According to r²SCAN, Zr2RuPtSb2 (No. 122) has a shear modulus of elasticity of 68.3 GPa, a tensile modulus of 178 GPa, a Poisson's ratio of 0.30, a density ρ of 9.41 g/cc, a bulk modulus B of 149 GPa and a universal anisotropy index A^U of 0.01.
At the r²SCAN level, Lu5W2N5 (No. 139) shows a shear modulus of elasticity of 147 GPa and a tensile modulus of 355 GPa.
At the r²SCAN level, NaY3SiS7 (No. 173) shows a shear modulus of elasticity of 34.6 GPa, a tensile modulus of 88.8 GPa, a Poisson's ratio of 0.28, a density ρ of 3.66 g/cc, a bulk modulus B of 67.1 GPa and a universal anisotropy index A^U of 0.99. Experimentally, NaY3SiS7 (P63) has a density of 3.821 g/cm³ (hexagonal, single crystal, calculated from cell, X-ray).
According to r2SCAN+U, Ba3Fe3SbSi2O14 (P321) has a shear modulus of elasticity of 38 GPa and a tensile modulus of 102 GPa.
According to r²SCAN, hexagonal ZrO (P-62m) has a shear modulus of elasticity of 127 GPa, a tensile modulus of 317 GPa, a Poisson's ratio of 0.25, a density ρ of 6.92 g/cc, a bulk modulus B of 210 GPa and a universal anisotropy index A^U of 0.05.
At the r2SCAN+rVV10 level, ordered BaSe0.75S0.25 (No. 65) shows a shear modulus of elasticity of 24.3 GPa, a tensile modulus of 61.1 GPa, a Poisson's ratio of 0.26, a density ρ of 4.82 g/cc, a bulk modulus B of 42.0 GPa and a universal anisotropy index A^U of 1.1.
According to r²SCAN, ZrRh2Ir (No. 123) has a shear modulus of elasticity of 135 GPa, a tensile modulus of 343 GPa, a Poisson's ratio of 0.27, a density ρ of 13.3 g/cc, a bulk modulus B of 249 GPa and a universal anisotropy index A^U of 0.47.
At the r²SCAN level, LiY8Cu3P4O8 (No. 186) shows a shear modulus of elasticity of 66 GPa and a tensile modulus of 169 GPa.
According to r²SCAN, SrPd5Ga2 (No. 71) has a shear modulus of elasticity of 42.5 GPa, a tensile modulus of 113 GPa, a Poisson's ratio of 0.33, a density ρ of 8.82 g/cc, a bulk modulus B of 110 GPa and a universal anisotropy index A^U of 0.35.
At the r²SCAN level, ordered Ag2Te0.5S2.5 (No. 87) shows a shear modulus of elasticity of 23.1 GPa, a tensile modulus of 62.7 GPa, a Poisson's ratio of 0.36, a density ρ of 6.14 g/cc, a bulk modulus B of 69.8 GPa and a universal anisotropy index A^U of 0.53.
At the r²SCAN level, TiIr5Al4 (No. 123) shows a shear modulus of elasticity of 129 GPa, a tensile modulus of 331 GPa, a Poisson's ratio of 0.28, a density ρ of 13.5 g/cc, a bulk modulus B of 250 GPa and a universal anisotropy index A^U of 0.11.
According to r²SCAN, Se8S (No. 5) has a shear modulus of elasticity of 7 GPa and a tensile modulus of 18 GPa.
According to r²SCAN, La2Ni4CuSi3 (No. 115) has a shear modulus of elasticity of 45.0 GPa, a tensile modulus of 121 GPa, a Poisson's ratio of 0.34, a density ρ of 6.82 g/cc, a bulk modulus B of 128 GPa and a universal anisotropy index A^U of 1.2.
According to r2SCAN+rVV10, ScGe3Te6 (No. 11) has a shear modulus of elasticity of 14 GPa and a tensile modulus of 36 GPa.
According to r²SCAN, ZrAl2Si (I-4m2) has a shear modulus of elasticity of 90 GPa and a tensile modulus of 215 GPa.
At the r²SCAN level, Mg3ZnO4 (Cm) shows a shear modulus of elasticity of 47.8 GPa, a tensile modulus of 128 GPa, a Poisson's ratio of 0.34, a density ρ of 3.56 g/cc, a bulk modulus B of 128 GPa and a universal anisotropy index A^U of 0.16.
At the r²SCAN level, Mg3MnNi8 (No. 160) shows a shear modulus of elasticity of 72.9 GPa, a tensile modulus of 187 GPa, a Poisson's ratio of 0.28, a density ρ of 6.55 g/cc, a bulk modulus B of 143 GPa and a universal anisotropy index A^U of 0.16.
According to r²SCAN, FeCu3 (No. 123) has a shear modulus of elasticity of 63.7 GPa, a tensile modulus of 169 GPa, a Poisson's ratio of 0.33, a density ρ of 8.80 g/cc, a bulk modulus B of 161 GPa and a universal anisotropy index A^U of 2.0.
According to r²SCAN, ScSn (Cmcm) has a shear modulus of elasticity of 32.9 GPa, a tensile modulus of 86.3 GPa, a Poisson's ratio of 0.31, a density ρ of 5.72 g/cc, a bulk modulus B of 75.6 GPa and a universal anisotropy index A^U of 3.7.
According to r²SCAN, wurtzite-stannite copper zinc silicon selenide has a shear modulus of elasticity of 31.4 GPa, a tensile modulus of 81.9 GPa, a Poisson's ratio of 0.31, a density ρ of 5.27 g/cc, a bulk modulus B of 70.5 GPa and a universal anisotropy index A^U of 0.26. In experiments on Cu2ZnSiSe4 (Pmn21), the density is 5.22 g/cm³ (orthorhombic).
At the r²SCAN level, Y2MgNi2 (No. 65) shows a shear modulus of elasticity of 28.8 GPa, a tensile modulus of 75.3 GPa, a Poisson's ratio of 0.31, a density ρ of 5.09 g/cc, a bulk modulus B of 65.1 GPa and a universal anisotropy index A^U of 0.57.
According to r²SCAN, Ni3CrSe2S2 (No. 35) has a shear modulus of elasticity of 21.3 GPa, a tensile modulus of 56.0 GPa, a Poisson's ratio of 0.31, a density ρ of 5.07 g/cc, a bulk modulus B of 49.2 GPa and a universal anisotropy index A^U of 1.2.
According to r²SCAN, ZrCoIn5 (No. 123) has a shear modulus of elasticity of 41.2 GPa, a tensile modulus of 108 GPa, a Poisson's ratio of 0.30, a density ρ of 8.26 g/cc, a bulk modulus B of 91.5 GPa and a universal anisotropy index A^U of 0.14.
According to r²SCAN, Mn4Cu (No. 139) has a shear modulus of elasticity of 49 GPa and a tensile modulus of 126 GPa.